First-principles data

V₂Ti₂O₇ (space group P1) by r2SCAN+U → unit cell volume (Z = 1) 133.3 Å³
HfLuSbO₆ (space group P-31c) by r2SCANh → unit cell volume (Z = 2) 221.4 Å³
Ir₉CrV₂ (space group P4/mmm) by HSE06 → unit cell volume 164.2 Å³, number of atoms in the cell 12
Ga₂TeS₄ (space group C2/m) by HSE06+D3 → unit cell volume 343.6 Å³, number of atoms in the cell 14, volume per atom 24.55 Å³
rock-salt CrN (space group Fm-3m) by r2SCAN → unit cell volume (Z = 4) 71.60 Å³
Ag₅Au₆Ge (space group Immm) by r2SCAN → unit cell volume (24 atoms) 418.5 Å³
AuV₅ (space group Cmmm) by PBEsol → unit cell volume (12 atoms) 162.5 Å³
SnGe₆Si (space group R3m) by WC → unit cell volume (hexagonal axes) 588.6 Å³, number of formula units Z 3